DFT results

formula  symmetry  functional  remark  magnetic moment [μB/formula unit]
Cl3RbSr  Pnma, #62  r²SCAN+rVV10  -  0.00
SrPt2S3  P41212  r²SCAN  -  0.00
AgIO3  P21/c  r²SCAN  -  0.00
Be8O2N3F3  P-3m1  r²SCAN+rVV10  -  0.00
Lu2NaNbO6  Pnnm, #58  r²SCAN  -  0.00
Y7Cu16Sc8AsTe32  Cm  HSEsol  -  0.00
Rb2KAgF6  P21/c  r²SCAN  -  0.00
NbO8TiV2  Pmmm, #47  PBE  another spin order may be lower  2.80